Simulation summary

Crystal & Symmetry & Functional & Remark & M_tot per f.u. [μ_B] \\
\hline
In2TiBr6 & P4/mnc & r²SCAN+rVV10 & - & 0.00 \\
Rb2LiBiBr6 & C2/m & r²SCAN+rVV10 & - & 0.00 \\
BaSrYTaO6 & Pc & r2SCAN & - & 0.00 \\
Cu2Cd2O5 & P4_2/m & r2SCAN & the magnetic order is undecided & 0.52 \\
Mg2SeS & R-3m & r2SCAN & - & 0.00 \\
ThCr2Si2-type BaRu2As2 & - & r2SCAN & - & 0.00 \\
Ni2Cu & P-3m1 & OFR2 & - & 0.97 \\
Si2N2IBr & C2 & r²SCAN+rVV10 & - & 0.00 \\